Formula & Symmetry & System & experiment & Method & Remark & Result \\
\hline
tetragonal AgPN$_2$ & I$\bar{4}$2d & - & - & r2SCAN & - & abs(C$_Q$) for N 2.79 MHz; highest nuclear quadrupole resonance frequency of nitrogen 2.48 MHz \\
Fm-3m Cu(111) on R-3c Ti2O3(0001) & - & - & - & r²SCAN+rVV10 & - & work of separation per unit area 2.09 J/m^2; shortest distance across the interface 2.57 Å; work function difference (Cu minus Ti$_2$O$_3$) 1.39 eV \\
anti-ThCr2Si2-type BiEr$_2$O$_2$ & I4/mmm & - & - & r²SCAN, for its lowest face & - & surface energy 0.90 J/m^2; electron work function 3.63 eV \\
monoclinic CoCaK$_2$F$_6$ & P2/m & - & - & r²SCAN+U & - & EFG tensor eigenvalue V$_{zz}$ for Ca -1.85 ×10²¹ V/m²; electric field gradient asymmetry η at the calcium nucleus 0.04; abs(C$_Q$) for Ca 1.83 MHz; highest nuclear quadrupole resonance frequency of calcium 0.391 MHz; EFG tensor eigenvalue V$_{zz}$ for Co 9.41 ×10²¹ V/m²; electric field gradient asymmetry η at the cobalt nucleus 0.20 \\
V6Rh5Pd & Pm & - & - & r2SCAN & - & V-3d N(E$_F$) per eV per V atom 0.73; Rh-4d N(E$_F$) per eV per Rh atom 0.23; Pd-4d N(E$_F$) per eV per Pd atom 0.19 \\
Li3FeN2 & Pmna & - & - & r2SCAN & - & ΔE$_f$ -0.5 eV/atom \\
CoNi5 & P-6m2 & (11-20) surface, 6.1 Å film & - & PBEsol & - & WF 4.6 eV \\
MoWO$_6$ & - & 2D sheet & - & r2SCAN & doubtful & conduction band minimum below the vacuum level 7.6 eV \\
rhombohedral Co$_3$CrHf$_2$ & R$\bar{3}$m & - & - & r²SCAN+SOC & - & magnetic anisotropy energy density 3.30 MJ/m³; magnetic anisotropy ΔE 0.44 meV per magnetic atom; anisotropy field 11 T; hardness parameter κ 2.80; theoretical maximum energy product 105 kJ/m³; magnetization due to electron spin 0.73 T \\
cubic Zr$_2$Hf$_6$N & Fm$\bar{3}$m & (111) face, 10.3 Å thick film & - & optB88-vdW & - & WF 4.9 eV \\
ZnIn2TeS3 & P1 & - & - & r²SCAN and r²SCAN+rVV10 & signs depend on the cell's orientation & ionic Pockels tensor component r$_{63}$^ion -1.25 pm/V; ionic Pockels tensor component r$_{52}$^ion -0.71 pm/V; ionic Pockels tensor component r$_{41}$^ion -0.62 pm/V; ionic Pockels tensor component r$_{22}$^ion -0.97 pm/V; ionic Pockels tensor component r$_{11}$^ion -0.50 pm/V; ionic Pockels tensor component r$_{43}$^ion -0.62 pm/V \\
orthorhombic Te$_2$SO$_7$ & Pmn2$_1$ & - & density = 4.61 g/cm³ (calculated from X-ray cell) & r²SCAN+rVV10 & - & ρ$_{calc}$ 4.66 g/cm^3; energy relative to competing phases -46 meV atom⁻¹; energy of cohesion 4.04 eV/atom \\
tetragonal Hg$_2$SiGeP$_4$ & I$\bar{4}$ & - & - & PBEsol & - & B$_0$ 80 GPa \\
orthorhombic SnAg$_2$GeS$_4$ & Pmn2$_1$ & - & - & r2SCAN & - & √⟨u_a²⟩ of Ag at 298 K 0.165 Å; root-mean-square displacement of silver atoms along b at 298 K 0.192 Å; u$_{rms}$ of Ag along c at 298 K 0.179 Å; √⟨u_a²⟩ of Sn at 298 K 0.134 Å; root-mean-square displacement of tin atoms along b at 298 K 0.137 Å; u$_{rms}$ of Sn along c at 298 K 0.152 Å \\
hexagonal Cu$_4$Hf$_3$Ge$_2$ & P$\bar{6}$2m & - & - & r2SCAN & - & second-order elastic constant C$_{11}$ 242 GPa; second-order elastic constant C$_{12}$ 96.0 GPa; second-order elastic constant C$_{13}$ 119 GPa; second-order elastic constant C$_{33}$ 238 GPa; second-order elastic constant C$_{44}$ 111 GPa \\
cubic CdHg$_3$Te$_4$ & P$\bar{4}$3m & O interstitial defect (O$_\text{i}$) & - & r²SCAN+rVV10 & - & effective volume of one added oxygen atom -49.0 Å^3; Δμ$_{tot}$ of the cell upon incorporation of a single O atom 0.00 Bohr magnetons \\
CaNb2O4 & Pbcm & Ca vacancy, in the growth that favours it most & - & r²SCAN with HSE06 band edges & further charges may be stable & formation energy (E$_F$ = E$_g$/2) -0.49 eV \\
monoclinic VNbO$_4$ & C2 & - & - & r²SCAN+U & - & m$_h$* (∥ a) 0.81 m_e; b-axis hole effective mass 0.91 m_e; effective mass of holes along c* 6.8 m_e \\
Cu6GeMoS8 & P63mc & - & - & r2SCAN & - & F$_{vib}$(50 K) 40 meV atom⁻¹; F$_{vib}$(100 K) 37 meV atom⁻¹; F$_{vib}$(200 K) 21 meV atom⁻¹; F$_{vib}$(298 K) -5 meV atom⁻¹; F$_{vib}$(600 K) -125 meV atom⁻¹; F$_{vib}$(1000 K) -343 meV atom⁻¹ \\
tetragonal Pt$_5$MgGe & P4/mmm & - & - & r2SCAN & - & abs(C$_Q$) for Ge 6.13 MHz; highest nuclear quadrupole resonance frequency of germanium 1.02 MHz \\
orthorhombic WNbRbO$_6$ & Imma & - & - & r2SCAN & - & electron effective mass m$_n$* (density of states) 1.0 m_e; effective density of states for electrons at T = 300 K 2.6e+19 cm⁻³; gap to the next-higher conduction band 0.04 eV; hole eff. mass 2.2 m_e; hole DOS mass m$_{dh}$ 5.5 m_e; effective DOS N$_v$ (T = 300 K) 3.2e+20 cm⁻³ \\
hexagonal PbCsSb & P6$_3$mc & - & - & vdW-DF-C09 & - & directionally averaged hole effective mass (harmonic mean) 0.312 m_e; Voigt–Reuss–Hill shear modulus 11.46 GPa; polycrystalline Young's modulus (Hill) 29.43 GPa; single-crystal elastic constant C11 35.79 GPa; single-crystal elastic constant C12 18.25 GPa \\
MgScRhPd & F-43m & - & - & optB86b-vdW & doubtful: it includes the strain energy of another functional's geometry & ΔE$_f$ -0.8 eV/atom \\
monoclinic SnIn$_{16}$Ti$_{47}$ & Cm & - & - & r2SCAN & - & B$_0$ 100 GPa \\